Calculated properties

RhCu5Au4 (P4/mmm) was studied in r2SCAN (remark: metallic, and in good metals electrons carry most of the heat), where its bulk over shear modulus equals 4.37, its longitudinal sound speed equals 3.92 km/s, its transverse sound speed equals 1.64 km/s, its mean sound speed equals 1.86 km/s, its Debye temperature equals 228 K and its minimum lattice thermal conductivity equals 0.68 W/(m K).
orthorhombic TaW3Nb2 (Cmm2) was studied in PET-MAD-S 1.6 (machine-learned potential), where its lowest optical phonon at the zone centre (negative if imaginary) equals 50.00 cm⁻¹.